When tetragonal Ca2Ni3AgAs4 (space group P-4m2) is calculated with r2SCAN, the L* value is 70, the CIELAB a* is 16, the b* (CIELAB color) is 13 and the chroma (C*ab) is 20.

When tetragonal La5YMg2 (space group I4/mmm) is calculated with r2SCAN, the L* value is 85, the CIELAB a* is 1, the b* (CIELAB color) is 0.00 and the chroma (C*ab) is 1.

We ran r2SCAN on orthorhombic SrY2AgAu2In3 (space group Amm2) and found that its L* value is 79, its CIELAB a* is 7, its b* (CIELAB color) is 1 and its chroma (C*ab) is 7.

When orthorhombic HfPdCu2 (space group Pmmn) is calculated with r2SCAN, the L* value is 75, the CIELAB a* is 0.00, the b* (CIELAB color) is 0.00 and the chroma (C*ab) is 1.

We ran r2SCAN on cubic NbWMn4 (space group F-43m) and found that its L* value is 80, its CIELAB a* is 0.00, its b* (CIELAB color) is 2 and its chroma (C*ab) is 2.

We ran r²SCAN+rVV10 on orthorhombic CsCdH (space group Cmcm) and found that its L* value is 64, its CIELAB a* is -3, its b* (CIELAB color) is 19 and its chroma (C*ab) is 19.

We ran r2SCAN on tetragonal YRh4CuGa2 (space group P4/mmm) and found that its L* value is 78, its CIELAB a* is -4, its b* (CIELAB color) is 4 and its chroma (C*ab) is 6.

We ran r2SCAN on orthorhombic Pd2Ge (space group Pnma) and found that its L* value is 80, its CIELAB a* is -3, its b* (CIELAB color) is 5 and its chroma (C*ab) is 6.

We ran r2SCAN on B2 HoAu and found that its L* value is 72, its CIELAB a* is 10, its b* (CIELAB color) is 12 and its chroma (C*ab) is 16.

When Y2Ir6B (space group Fm-3m) is calculated with r2SCAN, the L* value is 74, the CIELAB a* is 5, the b* (CIELAB color) is -8 and the chroma (C*ab) is 10.

When monoclinic SrMg3Al (space group P2_1/m) is calculated with r2SCAN, the L* value is 87, the CIELAB a* is 0.00, the b* (CIELAB color) is -1 and the chroma (C*ab) is 1.

When rhombohedral La8P3NSe4 (space group R-3m) is calculated with r²SCAN+rVV10, the L* value is 52, the CIELAB a* is -9, the b* (CIELAB color) is -11 and the chroma (C*ab) is 15.